DFT results

We ran PBEsol on TaW4 [C2/m] and found that its unit cell volume is 160.1 Å³ and its number of formula units Z is 2.
When LuBiO4 [I41/amd] is calculated with PET-MAD-S 1.6+D3(BJ) (machine-learned potential), the unit cell volume is 354.0 Å³, the number of atoms in the cell is 24 and the volume per atom is 14.75 Å³.